Calculated properties

triclinic Li2Ni2TiO5 [P-1, #2] / r²SCAN+U / unit cell volume (20 atoms) 180.0 Å³
Pt4Ni4Ga [I4/mmm] / DFT (r2SCAN) (remark: doubtful) / volume of the conventional unit cell (Z = 2) 235.6 Å³
Zr4C3P [Pm-3m] / hybrid DFT (HSE06) / unit cell volume 114.4 Å³ / number of atoms in the cell 8
bct Si [I4/mmm, #139] / DFT (r2SCAN) / cell volume V 169.8 Å³ / number of atoms in the cell 8
Cs3Na3Bi2 [P3m1] / DFT (r2SCAN) / unit cell volume (8 atoms) 366.5 Å³
rock-salt YbSe [Fm-3m, #225] / AM05 / unit-cell volume 188.9 Å³ / number of formula units Z 4
triclinic Ba3Hf3Sb2P4 [P-1, #2] / hybrid DFT (HSE06) / cell volume V 323.4 Å³ / number of formula units Z 1 / volume per atom 26.95 Å³
orthorhombic LaIn2 [Imma, #74] / optB88-vdW / unit cell volume (Z = 4) 348.4 Å³
YAlGeO5 [Pbam] / DFT-PBEsol / volume of the unit cell (Z = 4) 338.5 Å³
monoclinic Sr5CaGa4As8 [C2, #5] / HISS / volume of the conventional unit cell 949.9 Å³ / number of formula units Z 2
orthorhombic KLaTi2O6 [Amm2, #38] / DFT-PBE / unit-cell volume 246.1 Å³ / number of atoms in the cell 20
rhombohedral Mg2GdNi9 [R-3m, #166] / DFT-PBEsol / unit cell volume (hexagonal axes) 463.8 Å³ / number of formula units Z 3
rhombohedral Tm6IrPt6Au [R-3, #148] / DFT (r2SCAN) / volume of the conventional unit cell (hexagonal axes, Z = 3) 821.5 Å³
tetragonal KRbS [P42/mmc, #131] / PBEsol+D3 / volume of the conventional unit cell 203.4 Å³ / number of formula units Z 2 / volume per atom 33.90 Å³
monoclinic Ba2Ca2Ag4BiSb3 [Cm, #8] / DFT-PBEsol / unit cell volume (24 atoms) 657.8 Å³
monoclinic Pd8AgAs2 [Cm, #8] / DFT (r2SCAN) / unit cell volume (22 atoms) 345.4 Å³
tetragonal MoSiAs [P4/nmm, #129] / AM05 / unit cell volume (Z = 2) 91.16 Å³
orthorhombic Mg3Ag2Ga2 [Immm, #71] / DFT (r2SCAN) / unit cell volume (14 atoms) 257.3 Å³
tetragonal Ba2IrO4 [I4/mmm, #139] / SevenNet-l3i5 (machine-learned potential) / cell volume V (Z = 2) 223.5 Å³
orthorhombic ZnAlON [Pmn21, #31] / r²SCAN+rVV10 / cell volume (Z = 2) 87.28 Å³ / volume per atom 10.91 Å³
cubic LiY2Pt [Fm-3m, #225] / DFT (r2SCAN) / cell volume (Z = 4) 348.2 Å³
triclinic Na4PbO4 [P-1, #2] / DFT-PBEsol / unit cell volume (Z = 2) 280.5 Å³ / volume per atom 15.58 Å³
Mn5Ga2Si [I4/mmm] / DFT-PBEsol (remark: doubtful: the cells may be in different spin or electronic states, so their differences needn't come from the stated change) / unit cell volume 191.3 Å³ / number of atoms in the cell 16
orthorhombic PdIn4 [Ccce, #68] / MACE-MPA-0 (machine-learned potential) / unit cell volume 489.9 Å³ / number of formula units Z 4